Crystal	Symmetry	Method	Result
FeVO4H	P21/c	r2SCAN+U	calculated density 4.20 g/cm³; decomposition energy (negative if stable) 24 meV per atom
InNi2La	Pmma	DFT-r2SCAN	calculated density 7.97 g/cm³; crystal binding energy relative to isolated atoms 4.33 eV/atom; density of states at the Fermi energy 0.52 per eV per atom
NiSi4	R-3m	DFT-r2SCAN	calculated density 3.41 g/cm³; decomposition energy (negative if stable) 50 meV per atom; crystal binding energy relative to isolated atoms 4.83 eV/atom; density of states at the Fermi energy 0.20 per eV per atom
NaSnS2	R-3m	DFT-r2SCAN	calculated density 3.89 g/cm³; decomposition energy (negative if stable) 90 meV per atom; crystal binding energy relative to isolated atoms 3.37 eV/atom; density of states at the Fermi energy 0.58 per eV per atom